HCl (Cmc21) by r²SCAN => volume of the conventional unit cell (Z = 4) 158.4 Å³
NiAl (Pmmn) by r²SCAN => unit cell volume 48.80 Å³, number of atoms in the cell 4
LaPb2TaO6 (I4/m) by GGA-PBEsol => cell volume (Z = 2) 303.0 Å³
Ag4IrNiAl6 (P4mm) by r²SCAN+rVV10 => conventional cell volume 179.7 Å³, number of atoms in the cell 12, volume per atom 14.97 Å³
TiVMoPt (F-43m) by r²SCAN => volume of the conventional unit cell (Z = 4) 237.6 Å³
UCoAl (P-62m) by GGA-PBEsol => volume of the unit cell 143.1 Å³, number of atoms in the cell 9
Zr3ScAg4 (I4mm) by HSE06 => volume of the unit cell 322.0 Å³, number of formula units Z 2
MnSbO4 (I41md) by r²SCAN+U => unit cell volume 263.0 Å³, number of atoms in the cell 24
Sc4Te4Se (I4/m) by r²SCAN => cell volume V 479.5 Å³, number of formula units Z 2, volume per atom 26.64 Å³
CdZnO2 (P63/mmc) by MACE-MPA-0 (machine-learned potential) => unit cell volume (8 atoms) 127.8 Å³
Tl4Sr3O5 (P21/m) by HSE06 => cell volume V (24 atoms) 519.8 Å³
BaCaNi3 (P3m1) by r²SCAN+rVV10 => cell volume (Z = 1) 122.4 Å³
Mg2Pb2SnS5 (R-3m) by MACE-MPA-0 (machine-learned potential) => unit cell volume (hexagonal axes) 684.2 Å³, number of atoms in the cell 30
ZrNiGa (P-62m) by r²SCAN => unit-cell volume (Z = 3) 139.8 Å³
GaBN2 (P-4m2) by PET-MAD-S 1.6+D3(BJ) (machine-learned potential) => unit cell volume 33.17 Å³, number of formula units Z 1
Hf3Zr5C4S2O2 (Pm) by SevenNet-l3i5 (machine-learned potential) => cell volume 225.6 Å³, number of atoms in the cell 16
Ti3NbCu2 (P4/mmm) by GGA-PBEsol => cell volume (Z = 1) 89.45 Å³, volume per atom 14.91 Å³
SrScIr4 (F-43m) by r²SCAN => cell volume V 426.5 Å³, number of formula units Z 4, volume per atom 17.77 Å³
In3GaSe2S2 (R3m) by PET-OMat-S+D3(BJ) (machine-learned potential) => volume of the conventional unit cell (hexagonal axes) 635.5 Å³, number of formula units Z 3
VMoIrRh (Pmmm) by r²SCAN => unit cell volume 56.34 Å³, number of atoms in the cell 4
CaZrSiGeO7 (P1) by GGA-PBEsol => cell volume V 142.2 Å³, number of atoms in the cell 11
Mg2MoN2Cl (P-6m2) by GGA-PBEsol => unit cell volume 78.19 Å³, number of formula units Z 1
alpha-AgAlO2 by HSE12 => unit cell volume (hexagonal axes, Z = 3) 131.3 Å³
anti-rutile Ti2N by HISS => unit-cell volume 71.66 Å³, number of atoms in the cell 6, volume per atom 11.94 Å³